DFT results

1. Pt2Mo-type VNi2 (space group Immm), +2% uniaxial strain along [001]: MEAM (force field) (remark: doubtful: it relaxed to a cell whose proportions differ from the given one's by over 8%; without LO-TO splitting) highest phonon wavenumber at q = 0 (without LO–TO splitting) 380 cm⁻¹